Computed values

| Crystal | Functional | Remark | Calculated Tauc gap [eV] | Refractive index at 633 nm |
|---|---|---|---|---|
| melt-quenched amorphous aluminum silicon hafnium oxynitride (Al0.54Si0.26Hf0.2O1.093N0.425) | r²SCAN with HSE06's shift | a learned potential made the glass | 4.743 | 1.866 |
| melt-quenched amorphous silicon magnesium boron oxynitride (Si0.74Mg0.17B0.09O0.663N0.748) | r²SCAN with HSE06's shift | a learned potential made the glass | 4.886 | 1.802 |